First-principles data

formula; symmetry; system; theory; remark; result
periclase (magnesium oxide); -; (Li_Mg + V_Mg) complex; DFT-HSE06; -; "E_b (Li_Mg^0 + V_Mg^0 → (Li_Mg–V_Mg)^0, energy released on pairing) 1.23 eV; E_b (Li_Mg^- + V_Mg^0 → (Li_Mg–V_Mg)^-, energy released on pairing) 0.34 eV; E_b (Li_Mg^- + V_Mg^- → (Li_Mg–V_Mg)^2-, energy released on pairing) -0.24 eV; E_b (Li_Mg^- + V_Mg^2- → (Li_Mg–V_Mg)^3-, energy released on pairing) -0.92 eV"
tetragonal ordered Cd0.5Zn0.5S; P-4m2; -; DFT-r2SCAN; -; "ordinary refractive index 2.339; refractive index for light polarized along the c axis 2.356"
BaY2Si2O7F2; P-1; Si vacancy, site 2i at 0.27 0.93 0.22; r2SCAN with HSE06 band edges; further charges may be stable; "(+/2+) level relative to the valence band maximum 0.64 eV; (+/2+) level's depth below the conduction band minimum 6.29 eV; (0/+) level relative to the valence band maximum 1.75 eV; (0/+) level's depth below the conduction band minimum 5.18 eV; (2-/0) level relative to the valence band maximum 2.71 eV; (2-/0) level's depth below the conduction band minimum 4.22 eV"
monoclinic RbPdTe; C2/m; -; DFT-HSE06; -; calculated E_gap 0.0 eV
tetragonal Ir8Ni; I4/mmm; -; GFN1-xTB (tight binding); -; "C44 65.39 GPa; Poisson's ratio from the Hill-averaged bulk and shear moduli 0.317; aggregate compressional wave velocity V_P 3.649 km s⁻¹; aggregate shear-wave velocity V_S 1.888 km s⁻¹; elastic Debye temperature θ_D 254.4 K"
Sc3ZrIr; C2/m; -; DFT-r2SCAN; -; "density of states at the Fermi level with spin-orbit coupling 0.91 per eV per atom; E_coh with spin-orbit coupling 5.23 eV atom⁻¹"
monoclinic Na2BeSiO4; P2_1/c; point defect Al_Be, in the growth limit that most favours this defect; r2SCAN with HSE06 band edges; further charges may be stable; "E_f(q = +1, E_F = E_VBM) -3.50 eV; E_f(q = -1, E_F = E_VBM) 8.97 eV"
monoclinic Ba3Si2As4; C2/c; point defect V_Ba, 4e site at (0, 0.06, 0.25), most favorable growth conditions for the defect; r2SCAN+rVV10 with HSE06 band edges; -; formation energy with the Fermi level at midgap 2.15 eV
Ca2Pd4BiSb3; P-4m2; -; DFT-r2SCAN; -; "size of the Bi NMR quadrupolar coupling C_Q 482 MHz; frequency of the uppermost Bi NQR line 80.4 MHz"
hexagonal AgTa4S8; P6_3/mmc; -; DFT-r2SCAN; -; "Ag 4d partial density of states at the Fermi level per eV per Ag atom 0.11; Ta 5d partial density of states at the Fermi level per eV per Ta atom 0.91; S 3p partial density of states at the Fermi level per eV per S atom 0.14"
rhombohedral Al3BSb4; R3m; -; DFT-r2SCAN; -; "mass per unit volume 4.496 g/cm^3; mean distance to the closest neighbouring atom 2.527 Å; lattice parameter a 4.212 Å; cell length c 41.74 Å; first-shell ⟨d⟩ at the Sb site 2.585 Å"
hexagonal AgZr6Sn; P-6m2; -; DFT-HSE06; -; mean density of states in a window of roughly ±0.2 eV centred on E_F 0.786 states/eV per atom
tetragonal Co2RhAl3; P4/mmm; -; DFT-r2SCAN; -; maximum sphere-projected spin moment 0.63 Bohr magnetons
monoclinic VP2O6; C2/c; -; r2SCAN+U; -; "shear modulus G 41 GPa; Young's modulus 102 GPa"
rock-salt rubidium hydride; -; point defect Li_i, μ_i fixed by the host's decomposition phases; r2SCAN+rVV10 with HSE06 band edges; -; "E_f(q = +1, E_F = E_VBM) -1.82 eV; E_f(q = 0, E_F = E_VBM) 1.95 eV"
LaY2ScSe6; R3; -; r2SCAN+rVV10; -; stiffness matrix element C15 3.2 GPa
orthorhombic BiSc6S4; Cmcm; -; DFT-r2SCAN; -; volume per atom 20 Å³ per atom
Ba2Pd; Fd-3m; -; DFT-r2SCAN; -; E_form -0.4 eV atom⁻¹
monoclinic Cs3Ce2ZrS6; C2/m; -; r2SCAN+rVV10; -; volume per atom 29 Å³ per atom
monoclinic BaSr4N2S2; C2/m; -; DFT-HSE06; -; bulk modulus K 50 GPa
cubic Sc2PtPd; Fm-3m; -; DFT-r2SCAN; -; calculated E_gap 0.0 eV
trigonal Ge2Br; P-3m1; -; rev-vdW-DF2; -; "mass per unit volume 4.46 g/cm^3; decomposition energy (negative if stable) 64 meV/atom"
monoclinic CuGaOS; P2_1/c; point defect V_Cu; DFT-HSE06; -; "(-/0) level relative to the valence band maximum 0.13 eV; (-/0) level's depth below the conduction band minimum 1.21 eV"
VWRhNi; Pmmm; -; DFT-PBEsol; -; bulk modulus K 274 GPa